We ran r2SCAN on ScMgSb (scandium magnesium antimonide) in P4/nmm and found that its electric field gradient (EFG) V_zz at scandium nuclei is 0.83 ×10²¹ V/m², its electric field gradient asymmetry η at the scandium nucleus is 0.00, its Sc NQCC (absolute value) is 4.39 MHz, its highest pure quadrupole resonance frequency of scandium is 0.941 MHz, its electric field gradient (EFG) V_zz at magnesium nuclei is -1.76 ×10²¹ V/m² and its electric field gradient asymmetry η at the magnesium nucleus is 0.00.